Computed values

According to r2SCAN+rVV10, LaZn2Al2 in I4/mmm has a unit cell volume (10 atoms) of 195.6 Å³. According to PET-OMat-S (machine-learned potential), Zn2SSe in P-4m2 has a unit cell volume of 87.46 Å³ and a number of atoms in the cell of 4. According to LAK, ferroelectric LiNbO3 in R3c has a conventional cell volume (hexagonal axes, 30 atoms) of 330.3 Å³. At the HSEsol level, SrPtGe3 in Fmm2 shows a cell volume V of 399.1 Å³ and a number of formula units Z of 4. According to r2SCAN meta-GGA, In3PS4 in I-43m has a cell volume V of 426.1 Å³ and a number of formula units Z of 2. At the r2SCAN+D4 level, Li3Cu(C6H4O3N)4·4H2O in P1 shows a volume of the unit cell (Z = 1) of 673.9 Å³. According to DFT (PBEsol), Ag4Ge2S4TeSe in Cm has a unit cell volume (24 atoms) of 563.9 Å³. At the r2SCAN meta-GGA level, LaAl3AmO7 in P21 shows a cell volume V (Z = 2) of 326.6 Å³. At the r2SCAN meta-GGA level, La2Pt3Sn5 in Ibam shows a unit cell volume of 945.6 Å³ and a number of atoms in the cell of 40. At the PET-MAD-S 1.6 (machine-learned potential) level, HfZr3NbC3N2 in Imm2 shows a unit cell volume of 245.7 Å³ and a number of formula units Z of 2. At the r2SCAN meta-GGA level, Li2FeGe in F-43m shows a conventional cell volume (16 atoms) of 213.4 Å³. According to HSE06 hybrid DFT, AgHg2InTe2Se2 in Fmm2 has a unit-cell volume (Z = 4) of 1015 Å³ and a volume per atom of 31.73 Å³. According to r2SCAN+U, NaCoMoCl6 in P312 has a cell volume V (Z = 1) of 213.6 Å³. According to vdW-DF3-opt2, Sr2MgBN3 in P4/mmm has a conventional cell volume of 110.1 Å³, a number of atoms in the cell of 7 and a volume per atom of 15.73 Å³. At the MACE-MPA-0 (machine-learned potential) level, V2N in I41/amd shows a unit cell volume of 127.9 Å³, a number of formula units Z of 4 and a volume per atom of 10.66 Å³. According to r2SCAN+SOC, Cs2NbCl4I2 in I4/mmm has a unit-cell volume of 646.5 Å³ and a number of formula units Z of 2. At the r2SCAN+rVV10 level, La4RuN5 in Immm shows a unit cell volume of 331.8 Å³ and a number of formula units Z of 2. At the HISS level, GaBAsSb in P3m1 shows a unit cell volume (12 atoms) of 243.4 Å³ and a volume per atom of 20.29 Å³. At the PET-OMat-S (machine-learned potential) level, Nb2VW in Fm-3m shows a conventional cell volume (16 atoms) of 265.5 Å³. At the SevenNet-0 (machine-learned potential) level, CoPt7 in I4/mmm shows a conventional cell volume (Z = 2) of 244.2 Å³. According to PET-OMat-S (machine-learned potential), ZrTaNb2N4 in P4mm has a unit cell volume of 89.94 Å³ and a number of formula units Z of 1. At the DFT (PBEsol) level, Cd3LaZr2 in P4/mmm shows a unit cell volume of 134.5 Å³ and a number of atoms in the cell of 6. At the PET-OMat-S+D3(BJ) (machine-learned potential) level, YAgSTe in Pmm2 shows a unit cell volume of 98.29 Å³ and a number of atoms in the cell of 4. According to r2SCAN meta-GGA, YNiSn in P-62m has a unit-cell volume (9 atoms) of 178.6 Å³. According to DFT (PBEsol), Lu2NbVO8 in C2 has a cell volume V (24 atoms) of 276.7 Å³. At the PET-MAD-S 1.6 (machine-learned potential) level, X2 phase Y2SiO5 shows a cell volume V of 857.7 Å³ and a number of formula units Z of 8. At the r2SCAN meta-GGA level, Nd2CuRuO6 in P21/c shows a conventional cell volume (Z = 2) of 244.8 Å³. At the PET-OMat-S (machine-learned potential) level, CuAl3 in Cmmm shows a volume of the conventional unit cell of 119.8 Å³ and a number of atoms in the cell of 8. At the DFT (PBEsol) level, CaPbTeO6 in P312 shows a cell volume of 126.5 Å³ and a number of formula units Z of 1. At the DFT (PBEsol) level, InGa2BP4 in Imm2 shows a unit cell volume of 607.7 Å³ and a number of formula units Z of 4. At the DFT (PBEsol) level, Sr2HfMnO6 in P4/mmm (remark: not the ground state) shows a cell volume of 124.0 Å³ and a number of formula units Z of 1. According to PET-OMAD-S (machine-learned potential), CuSn2Te3 in Immm has a volume of the unit cell (12 atoms) of 317.2 Å³.